| formula | symmetry | functional | result |
|---|---|---|---|
| Na$_{4}$PaF$_{10}$ | P4/m | r2SCAN | m$_{e}$* (DOS) 29 m_e; 300 K effective density of conduction-band states N$_{C}$ 3.8e+21 per cm³; energy difference from the first conduction band to the next with the same spin 0.00 eV; effective hole mass 7.3 m_e; effective hole mass for density of states calculations 8.6 m_e; effective valence band density of states (300 K) 6.4e+20 per cm³ |
| NaCe$_{2}$Ag$_{3}$S$_{6}$ | C2/m | r2SCAN | m$_{e}$* (DOS) 32 m_e; 300 K effective density of conduction-band states N$_{C}$ 4.6e+21 per cm³; CB1–CB2 separation 0.00 eV; effective hole mass 1.8 m_e; effective hole mass for density of states calculations 5.0 m_e; effective valence band density of states (300 K) 2.8e+20 per cm³ |
| CsRb$_{2}$GaO$_{3}$ | C2/m | r2SCAN | m$_{e}$* (DOS) 0.39 m_e; 300 K effective density of conduction-band states N$_{C}$ 6e+18 per cm³; CB1–CB2 separation 1.83 eV; effective hole mass 12 m_e; effective hole mass for density of states calculations 11 m_e; effective valence band density of states (300 K) 9.1e+20 per cm³ |
| Sr$_{2}$P$_{7}$Br | P2$_{1}$3 | r2SCAN | m$_{e}$* (DOS) 4.4 m_e; 300 K effective density of conduction-band states N$_{C}$ 2.3e+20 per cm³; CB1–CB2 separation 0.00 eV; effective hole mass 4.0 m_e; effective hole mass for density of states calculations 8.5 m_e; effective valence band density of states (300 K) 6.2e+20 per cm³ |